Simulation summary

| formula | space group | case | method | remark | result |
|---|---|---|---|---|---|
| monoclinic MnO(SeO4) | C2/c | - | r2SCAN+U | without LO-TO splitting | top zone-centre optical mode 905 cm^-1 |
| Ag3SbSe4 | Pmn21 | Ag vacancy, site 4b at 0.2 0.28 0.37 | r2SCAN+rVV10 with HSE06 band edges | - | E(0/-) - E_VBM 0.05 eV; E_CBM - E(0/-) 0.83 eV |